{"compound": "lanthanum magnesium aluminum nitride (La2MgAlN)", "space_group": "P4/mmm, #123", "method": "r2SCAN meta-GGA", "main component V_zz of the EFG tensor at La [×10²¹ V/m²]": -21.2, "EFG asymmetry parameter η at the La site": 0.41, "magnitude of C_Q(La) [MHz]": 106, "highest zero-field quadrupole resonance frequency of the La nuclei [MHz]": 22.3, "main component V_zz of the EFG tensor at Mg [×10²¹ V/m²]": -3.04, "EFG asymmetry parameter η at the Mg site": 0.00}
{"compound": "La2Cu2Ga", "space_group": "Immm", "method": "r2SCAN meta-GGA", "main component V_zz of the EFG tensor at La [×10²¹ V/m²]": 7.75, "EFG asymmetry parameter η at the La site": 0.26, "magnitude of C_Q(La) [MHz]": 38.6, "highest zero-field quadrupole resonance frequency of the La nuclei [MHz]": 8.21, "main component V_zz of the EFG tensor at Cu [×10²¹ V/m²]": 5.08, "EFG asymmetry parameter η at the Cu site": 0.07}
{"compound": "C14H10BrMnN2O3S", "space_group": "P-1, #2", "method": "r2SCAN+rVV10", "main component V_zz of the EFG tensor at Mn [×10²¹ V/m²]": 4.51, "EFG asymmetry parameter η at the Mn site": 0.36, "magnitude of C_Q(Mn) [MHz]": 36.0, "highest zero-field quadrupole resonance frequency of the Mn nuclei [MHz]": 10.5, "main component V_zz of the EFG tensor at S [×10²¹ V/m²]": -21.7, "EFG asymmetry parameter η at the S site": 0.85}
{"compound": "intermetallic Fe3CoPt12", "space_group": "P4/mmm, #123", "method": "r2SCAN meta-GGA", "main component V_zz of the EFG tensor at Co [×10²¹ V/m²]": -2.45, "magnitude of C_Q(Co) [MHz]": 24.8, "highest zero-field quadrupole resonance frequency of the Co nuclei [MHz]": 5.30}
{"compound": "intermetallic TiTaBi", "space_group": "P4/nmm, #129", "method": "r2SCAN+rVV10", "main component V_zz of the EFG tensor at Ti [×10²¹ V/m²]": 0.89, "EFG asymmetry parameter η at the Ti site": 0.00, "magnitude of C_Q(Ti) [MHz]": 5.31, "highest zero-field quadrupole resonance frequency of the Ti nuclei [MHz]": 1.14, "main component V_zz of the EFG tensor at Ta [×10²¹ V/m²]": 15.7, "EFG asymmetry parameter η at the Ta site": 0.00}
{"compound": "intermetallic Mg2NiGa6", "space_group": "C2/m, #12", "method": "r2SCAN meta-GGA", "main component V_zz of the EFG tensor at Mg [×10²¹ V/m²]": 0.90, "EFG asymmetry parameter η at the Mg site": 0.18, "magnitude of C_Q(Mg) [MHz]": 4.35, "highest zero-field quadrupole resonance frequency of the Mg nuclei [MHz]": 1.29}
{"compound": "La2ON", "space_group": "R-3m, #166", "method": "r2SCAN meta-GGA", "main component V_zz of the EFG tensor at La [×10²¹ V/m²]": 0.83, "EFG asymmetry parameter η at the La site": 0.00, "magnitude of C_Q(La) [MHz]": 4.11, "highest zero-field quadrupole resonance frequency of the La nuclei [MHz]": 0.881, "main component V_zz of the EFG tensor at O [×10²¹ V/m²]": -0.25, "EFG asymmetry parameter η at the O site": 0.00}
{"compound": "intermetallic LaRuSn2", "space_group": "Cmcm, #63", "method": "r2SCAN meta-GGA", "main component V_zz of the EFG tensor at La [×10²¹ V/m²]": 7.26, "EFG asymmetry parameter η at the La site": 0.20, "magnitude of C_Q(La) [MHz]": 36.1, "highest zero-field quadrupole resonance frequency of the La nuclei [MHz]": 7.71, "main component V_zz of the EFG tensor at Ru [×10²¹ V/m²]": -0.95, "EFG asymmetry parameter η at the Ru site": 0.81}
{"compound": "V4NiGeC2", "space_group": "P-6m2", "method": "r2SCAN meta-GGA", "main component V_zz of the EFG tensor at Ni [×10²¹ V/m²]": -0.46, "EFG asymmetry parameter η at the Ni site": 0.00, "magnitude of C_Q(Ni) [MHz]": 1.81, "highest zero-field quadrupole resonance frequency of the Ni nuclei [MHz]": 0.903, "main component V_zz of the EFG tensor at Ge [×10²¹ V/m²]": -19.2, "EFG asymmetry parameter η at the Ge site": 0.00}
{"compound": "C18H8F6N2", "space_group": "P21/c, #14", "method": "r2SCAN+rVV10", "main component V_zz of the EFG tensor at N [×10²¹ V/m²]": -8.44, "EFG asymmetry parameter η at the N site": 0.12, "magnitude of C_Q(N) [MHz]": 4.17, "highest zero-field quadrupole resonance frequency of the N nuclei [MHz]": 3.25}
{"compound": "intermetallic Zr3Ni2Zn3", "space_group": "P-62m, #189", "method": "r2SCAN meta-GGA", "main component V_zz of the EFG tensor at Zr [×10²¹ V/m²]": 7.41, "EFG asymmetry parameter η at the Zr site": 0.36, "magnitude of C_Q(Zr) [MHz]": 31.5, "highest zero-field quadrupole resonance frequency of the Zr nuclei [MHz]": 9.23, "main component V_zz of the EFG tensor at Ni [×10²¹ V/m²]": 5.47, "EFG asymmetry parameter η at the Ni site": 0.00}
{"compound": "intermetallic TiV6Fe2", "space_group": "C2/m, #12", "method": "r2SCAN meta-GGA", "main component V_zz of the EFG tensor at Ti [×10²¹ V/m²]": -0.52, "EFG asymmetry parameter η at the Ti site": 0.98, "magnitude of C_Q(Ti) [MHz]": 3.11, "highest zero-field quadrupole resonance frequency of the Ti nuclei [MHz]": 0.598, "main component V_zz of the EFG tensor at Fe [×10²¹ V/m²]": 2.25, "EFG asymmetry parameter η at the Fe site": 0.40}
{"compound": "Sc6PN2S3", "space_group": "C2/m", "method": "r2SCAN meta-GGA", "main component V_zz of the EFG tensor at P [×10²¹ V/m²]": 0.49, "EFG asymmetry parameter η at the P site": 0.88, "main component V_zz of the EFG tensor at N [×10²¹ V/m²]": -0.84, "EFG asymmetry parameter η at the N site": 0.47, "magnitude of C_Q(N) [MHz]": 0.414, "highest zero-field quadrupole resonance frequency of the N nuclei [MHz]": 0.359}
{"compound": "La2Pt4Al3Sn", "space_group": "P-4m2", "method": "r2SCAN meta-GGA", "main component V_zz of the EFG tensor at La [×10²¹ V/m²]": 7.42, "EFG asymmetry parameter η at the La site": 0.27, "magnitude of C_Q(La) [MHz]": 36.9, "highest zero-field quadrupole resonance frequency of the La nuclei [MHz]": 7.86, "main component V_zz of the EFG tensor at Sn [×10²¹ V/m²]": -5.73, "EFG asymmetry parameter η at the Sn site": 0.00}
{"compound": "RbVO(P2O7)", "space_group": "P21/c, #14", "method": "r2SCAN meta-GGA", "main component V_zz of the EFG tensor at Rb [×10²¹ V/m²]": 3.35, "EFG asymmetry parameter η at the Rb site": 0.69, "magnitude of C_Q(Rb) [MHz]": 10.8, "highest zero-field quadrupole resonance frequency of the Rb nuclei [MHz]": 5.82, "main component V_zz of the EFG tensor at V [×10²¹ V/m²]": -3.38, "EFG asymmetry parameter η at the V site": 0.47}
{"compound": "C13H12Br2N4OPb", "space_group": "P-1, #2", "method": "r2SCAN+rVV10", "main component V_zz of the EFG tensor at Pb [×10²¹ V/m²]": -4.92, "EFG asymmetry parameter η at the Pb site": 0.95, "main component V_zz of the EFG tensor at O [×10²¹ V/m²]": -14.7, "EFG asymmetry parameter η at the O site": 0.32, "magnitude of C_Q(O) [MHz]": 9.11, "highest zero-field quadrupole resonance frequency of the O nuclei [MHz]": 2.68}
{"compound": "magnesium cadmium sulfide (MgCdS2)", "space_group": "R-3m, #166", "method": "r2SCAN meta-GGA", "main component V_zz of the EFG tensor at S [×10²¹ V/m²]": 0.31, "EFG asymmetry parameter η at the S site": 0.00, "magnitude of C_Q(S) [MHz]": 0.526, "highest zero-field quadrupole resonance frequency of the S nuclei [MHz]": 0.263}
{"compound": "intermetallic SrMg4Pt", "space_group": "Pmma, #51", "method": "r2SCAN meta-GGA", "main component V_zz of the EFG tensor at Sr [×10²¹ V/m²]": 3.86, "EFG asymmetry parameter η at the Sr site": 0.85, "magnitude of C_Q(Sr) [MHz]": 28.5, "highest zero-field quadrupole resonance frequency of the Sr nuclei [MHz]": 4.46}
{"compound": "intermetallic Ca2Zn5Al3", "space_group": "P-4m2, #115", "method": "r2SCAN meta-GGA", "main component V_zz of the EFG tensor at Ca [×10²¹ V/m²]": 1.20, "EFG asymmetry parameter η at the Ca site": 0.08, "magnitude of C_Q(Ca) [MHz]": 1.19, "highest zero-field quadrupole resonance frequency of the Ca nuclei [MHz]": 0.254}
{"compound": "Sn2GeS4", "space_group": "P21/c", "method": "r2SCAN+rVV10", "main component V_zz of the EFG tensor at Ge [×10²¹ V/m²]": -3.84, "EFG asymmetry parameter η at the Ge site": 0.28, "magnitude of C_Q(Ge) [MHz]": 18.2, "highest zero-field quadrupole resonance frequency of the Ge nuclei [MHz]": 3.01}
{"compound": "RaPuO4(OH)·H2O", "space_group": "P-1, #2", "method": "r2SCAN+U", "main component V_zz of the EFG tensor at Ra [×10²¹ V/m²]": 20.1, "EFG asymmetry parameter η at the Ra site": 0.60}
{"compound": "C17H11Cl2CuN3", "space_group": "P-1, #2", "method": "r2SCAN+rVV10", "main component V_zz of the EFG tensor at Cu [×10²¹ V/m²]": -14.4, "EFG asymmetry parameter η at the Cu site": 0.80, "magnitude of C_Q(Cu) [MHz]": 76.6, "highest zero-field quadrupole resonance frequency of the Cu nuclei [MHz]": 42.2}
{"compound": "Mn2FeRh3", "space_group": "P4/mmm", "method": "r2SCAN meta-GGA", "main component V_zz of the EFG tensor at Mn [×10²¹ V/m²]": -0.34, "EFG asymmetry parameter η at the Mn site": 0.00, "magnitude of C_Q(Mn) [MHz]": 2.72, "highest zero-field quadrupole resonance frequency of the Mn nuclei [MHz]": 0.815, "main component V_zz of the EFG tensor at Fe [×10²¹ V/m²]": 0.44, "EFG asymmetry parameter η at the Fe site": 0.00}
{"compound": "CaAl3Ge", "space_group": "I4mm", "method": "r2SCAN meta-GGA", "main component V_zz of the EFG tensor at Ca [×10²¹ V/m²]": 0.04, "main component V_zz of the EFG tensor at Ge [×10²¹ V/m²]": 1.16, "EFG asymmetry parameter η at the Ge site": 0.02, "magnitude of C_Q(Ge) [MHz]": 5.51, "highest zero-field quadrupole resonance frequency of the Ge nuclei [MHz]": 0.919}